Computed values

r2SCAN+rVV10 run on chalcopyrite CdSnP2 (I-42d) finished: unit cell volume = 403.5 Å³, number of atoms in the cell = 16
DFT-r2SCAN run on AuCuAl2Se4 (I-4) finished: unit cell volume = 365.9 Å³, number of atoms in the cell = 16
DFT-PBEsol run on fcc copper finished: unit cell volume = 45.35 Å³, number of atoms in the cell = 4
DFT (LDA) run on Al4N3F3 (C2) finished: unit cell volume = 188.6 Å³, number of formula units Z = 2
DFT-HSE06 run on MoGe (P4/nmm) finished: unit cell volume = 59.61 Å³, number of atoms in the cell = 4
DFT-PBEsol run on monoclinic Ca2Zn2SiGe (C2/m, No. 12) finished: unit cell volume = 495.7 Å³, number of atoms in the cell = 24, volume per atom = 20.66 Å³
vdW-DF3-opt1 run on rhombohedral InSiTe3 (R-3, No. 148) finished: unit cell volume (hexagonal axes) = 918.4 Å³, number of atoms in the cell = 30, volume per atom = 30.61 Å³
r2SCAN+rVV10 run on Fe3TaSe5 (P-1) finished: unit cell volume = 772.6 Å³, number of formula units Z = 4, volume per atom = 21.46 Å³
PET-OMat-S (machine-learned potential) run on orthorhombic HgZn3SeTeS2 (Pmm2, No. 25) finished: unit cell volume = 197.9 Å³, number of atoms in the cell = 8
DFT-r2SCAN run on Ca2Ge2O6(O2) (P-1) finished: unit cell volume (Z = 6) = 1030 Å³
DFT-r2SCAN run on monoclinic Cs4Cu2Fe4O9 (C2, No. 5) finished: unit cell volume = 723.5 Å³, number of atoms in the cell = 38
LAK run on L10 FeNi finished: unit cell volume = 23.74 Å³, number of atoms in the cell = 2
DFT-PBEsol run on tetragonal HfTi3Ir2Al16 (I4mm, No. 107) finished: unit cell volume = 708.3 Å³, number of formula units Z = 2
DFT-r2SCAN run on Ni3Al4 (Ia-3d) finished: unit cell volume (112 atoms) = 1449 Å³
r2SCAN+U run on KCuFeF6 (P4/nmm) finished: unit cell volume (18 atoms) = 251.5 Å³
BEEF-vdW run on hexagonal La2O3 (P-3m1) finished: unit cell volume = 84.30 Å³, number of atoms in the cell = 5